Calculated properties

With r2SCAN+D3(BJ), we obtain for GeP₂O₆F₂ in P3̄, trigonal a unit cell volume of 129.8 Å³, a number of formula units Z of 1 and a volume per atom of 11.80 Å³. With r2SCAN meta-GGA, we obtain for LiK₂RbGe₃Si in Pmn2₁, orthorhombic a volume of the unit cell of 491.8 Å³, a number of formula units Z of 2 and a volume per atom of 30.74 Å³.